Simulation summary

compound & symmetry & case & theory & remark & result \\
\hline
RbSbF6 & R-3 & - & r²SCAN shifted to the HSE06 gap & - & onset of direct absorption at 1 per μm 8.07 eV; calculated onset above band gap 0.31 eV; onset of direct absorption at 10 per μm 8.43 eV; direct absorption at 589 nm 0.00 per μm; efficiency of an ideal solar cell 0.5 μm thick by direct absorption 0.0 % \\
Pt$_3$S$_5$O & R3 & - & HSE06+D3(BJ) & doubtful & hole mass (harmonic mean over directions) 0.599 m_e \\
Sc-Hf-Pd-Cu compound ScHfPdCu & F-43m & - & DFT-r2SCAN & - & states at the Fermi level per eV per atom of its element (Sc 3d) 0.72; states at the Fermi level per eV per atom of its element (Hf 5d) 1.12; states at the Fermi level per eV per atom of its element (Pd 4d) 0.20; states at the Fermi level per eV per atom of its element (Cu 3d) 0.11 \\
As1 Ga1 O2 Si1 Y2 Zn1 & R3m & - & r²SCAN+rVV10 & - & volume 17 Å³/atom \\
inverse spinel zinc orthostannate & Imma & - & r²SCAN with spin–orbit coupling & - & undoped Seebeck coefficient (900 K) -710 μV/K \\
AuCrF$_6$ (gold chromium fluoride) & R-3 & at a temperature of 300 K & r²SCAN+U & - & lattice thermal conductivity (a) 7.8 W/(m K); lattice thermal conductivity (b) 7.8 W/(m K); lattice thermal conductivity (c) 10 W/(m K) \\
Ge$_2$Te$_5$ & C2/m & +5.4% [100]/[010] shear strain & DFT-r2SCAN & - & energy relative to the unstrained cell 4.032 meV/atom; shear stress 0.716 GPa \\
Li2MnSnCl6 & R3 & - & r²SCAN+U & - & mean electron mass 2.40 m_e \\